Compound  Space group  Case  Functional  Remark  Result  expt.
cubic carbon  #227  (V(C) + Mg(C)) complex  DFT-HSE06  Mg_C–v_C(-4) may not be converged  pair binding energy for (Mg(C)-V(C)) (q = -4) from Mg(C) (q = -2) + V(C) (q = -2) (energy cost of separating the pair) 6.23 eV  -
triclinic C22H10O4  #2  -  r2SCAN+rVV10 shifted to the HSE06 gap  -  refractive index for 589 nm light polarised at an angle of 35° to the b-axis 1.58; refractive index n for 589 nm light polarised at 44° to the c axis 2.33; refractive index n for 589 nm light polarised at 46° to the c axis 2.39  -
rhombohedral AgIn6Se7  #148  -  r2SCAN with the coupling to phonons  -  γ (r2SCAN) 18.22 mJ/(mol K²)  -
trigonal SrVZnF6  #149  point defect v(F) (q = 0), 27-atom simulation cell  DFT-HSE06  -  computed widest gap in the density of states around EF 2.920 eV; net spin magnetic moment per cell 8 μB; maximum atom-resolved spin moment 2.298 μB  -
orthorhombic Ti5VGa6  #71  -  DFT-r2SCAN  -  bulk modulus B0 122 GPa  -
orthorhombic zirconium pentatelluride  #63  -  r2SCAN + SOC  The undoped crystal's own electrons and holes change the coefficient by 10 μV/K or more up to 10¹⁹ per cm³ at 300 K, up to 10²⁰ at 600 K and up to 10²⁰ at 900 K, and the second set's often at heavier doping and lower temperature too. Those values, of which some even have their sign reversed, hang on the gap, and on giving electrons and holes the same relaxation time. r2SCAN usually makes a gap too narrow. HSE06 gives these bands a gap of 0.07 eV  number density of carriers of each sign without doping at room temperature 3.7e+18 cm⁻³; number density of carriers of each sign without doping at 600 K 2.4e+19 cm⁻³; number density of carriers of each sign without doping at 900 K 6.6e+19 cm⁻³  -
monoclinic molybdenum sesquisulfide  #11  -  DFT-r2SCAN  -  modulus of rigidity (G) 65.4 GPa; modulus of elasticity 162 GPa; Poisson ratio 0.24; volumetric mass density 5.73 g/cc; bulk modulus of elasticity 103 GPa; AU 0.39  density 5.91 g/cm³ (288 K)
orthorhombic Ca2BN2F  #62  CB electrons  r2SCAN + SOC  -  thermoelectric power at 900 K and a carrier density of 1e+18 cm⁻³ -702 μV K⁻¹; thermoelectric power at 900 K and a carrier density of 1e+19 cm⁻³ -504 μV K⁻¹; thermoelectric power at 900 K and a carrier density of 1e+20 cm⁻³ -308 μV K⁻¹; thermoelectric power at 900 K and a carrier density of 1e+21 cm⁻³ -127 μV K⁻¹  -
tetragonal FePd15Bi4  #123  -  DFT-r2SCAN  -  Drude plasma energy ħΩ_p 2.83 eV; Fermi velocity vF (rms) 3.11 ×10⁵ m/s; bulk resistivity × electron mean free path 22.5 ×10⁻¹⁶ Ω m²; min. plasma freq. 2.19 eV; largest principal value of ωp 3.10 eV; figure of merit ρλ along the optimal transport axis 18.9 ×10⁻¹⁶ Ω m²  -
monoclinic K3GdSc2O6  #12  -  an estimate of Ce³⁺'s light (r2SCAN+U ΔSCF and a learned potential's force constants)  -  estimated Stokes shift for trivalent cerium 0.28 eV; estimated FWHM of each of the two Ce³⁺ emission bands at room temperature 231 meV  -
half-Heusler ZrPdPb  F-43m  at 600 K  DFT-r2SCAN  -  lattice thermal conductivity κL 4.8 W m-1 K-1; monoisotopic lattice thermal conductivity 4.8 W m-1 K-1; lattice thermal conductivity at a crystallite size of 100 nm 2.9 W m-1 K-1; phonon thermal diffusivity 2.6 mm²/s; heat capacity at constant volume (Cv) 1.84 MJ/(m³ K); anharmonic phonon linewidth as a percentage of phonon frequency (weighted by heat capacity) 1.3  -
In6PAs4Sb  P3m1  -  HISS  -  electron effective mass 0.05 m_e  -
trigonal ScLa  #164  -  PET-OMAD-S (machine-learned potential)  -  heat of formation 0.1 eV/atom  -
cubic Mg2HfPt  #216  -  DFT-r2SCAN  -  5d-projected electron count per Hf site in the occupied bands 3.7; VBM-referenced center of mass of the occupied Hf 5d partial DOS -1.86 eV; 5d-projected electron count per Pt site in the occupied bands 9.0; VBM-referenced center of mass of the occupied Pt 5d partial DOS -3.61 eV  -
monoclinic VWBC  #6  -  SCAN  doubtful: it includes the strain energy of another functional's geometry  mixing energy relative to VWB2 and VWC2 in the Amm2 structure 247.4 meV/atom  -
orthorhombic PtAuPb2  #51  -  DFT-r2SCAN  doubtful  lattice parameter b 4.164 Å; c-axis lattice parameter 7.851 Å  -